DFT results

tetragonal CuPd12Hf3 [P4/mmm]; r²SCAN; density of states at the Fermi level: 0.39 per eV per atom
rhombohedral ordered CuTe0.5Se0.5 [R3m]; r²SCAN; density of states at the Fermi level: 0.80 per eV per atom
monoclinic In3AuCa6 [P21/m]; r²SCAN; density of states at the Fermi level: 0.35 per eV per atom
monoclinic Al3CuZr2 [Cm]; r²SCAN; density of states at the Fermi level: 0.37 per eV per atom
monoclinic CoSm2Ge2 [C2/m]; r²SCAN; density of states at the Fermi level: 0.54 per eV per atom
orthorhombic ZnY4Si3 [Pmm2]; r²SCAN; density of states at the Fermi level: 0.48 per eV per atom
monoclinic Ga2In3Mg [C2/m]; r²SCAN; density of states at the Fermi level: 0.37 per eV per atom
MgAu3Sn [Pmmn]; r²SCAN; density of states at the Fermi level: 0.31 per eV per atom
orthorhombic La2SiN3 [Cmce]; r²SCAN; density of states at the Fermi level: 0.31 per eV per atom
trigonal Pd2RhMg6 [P-3m1]; r²SCAN; density of states at the Fermi level: 0.41 per eV per atom
cubic IrRhZrSc [F-43m]; r²SCAN; density of states at the Fermi level: 0.62 per eV per atom
orthorhombic Nb3HfB4 [Pmm2]; r²SCAN; density of states at the Fermi level: 0.23 per eV per atom
tetragonal Pt9RuFe2 [P4/mmm]; r²SCAN; density of states at the Fermi level: 0.78 per eV per atom
tetragonal GaRu2Sc2 [P4/mbm]; r²SCAN; density of states at the Fermi level: 0.37 per eV per atom
tetragonal ordered BaMg0.5Zn0.5 [P4/mmm]; r²SCAN; density of states at the Fermi level: 0.72 per eV per atom
tetragonal GaIr2SrSi [P4/nmm]; r²SCAN; density of states at the Fermi level: 0.34 per eV per atom
BaAu11 [I41/amd]; r²SCAN; density of states at the Fermi level: 0.29 per eV per atom
orthorhombic Mn5Si [Amm2]; r²SCAN; density of states at the Fermi level: 0.51 per eV per atom
trigonal Pt7Ca2Si12 [P-3]; r²SCAN; density of states at the Fermi level: 0.26 per eV per atom
rhombohedral In2Au2Pd3 [R-3m]; r²SCAN; density of states at the Fermi level: 0.31 per eV per atom
orthorhombic AlNb4C2 [Cmcm]; r²SCAN; density of states at the Fermi level: 0.41 per eV per atom
trigonal Pb2Ti6O [P-3m1]; r²SCAN; density of states at the Fermi level: 0.77 per eV per atom
hexagonal Zn2AuMg3Y3 [P-62m]; r²SCAN; density of states at the Fermi level: 0.81 per eV per atom
tetragonal BiSrBa [P4/nmm]; r²SCAN+rVV10; density of states at the Fermi level: 0.037 per eV per atom